Calculated properties

compound; symmetry; functional; result
NdPtIn; P-62m; r2SCAN; "volume of the conventional unit cell 207.5 Å³; number of atoms in the cell 9"
TiGe; P4/nmm; PBEsol; "unit cell volume 63.69 Å³; number of atoms in the cell 4; volume per atom 15.92 Å³"
Au₂P₂TeSe₃; P1; rVV10; "unit cell volume 205.1 Å³; number of formula units Z 1"
La₆InSn₂; P-62m; PET-OMat-S (machine-learned potential); "cell volume V 305.7 Å³; number of atoms in the cell 9; volume per atom 33.97 Å³"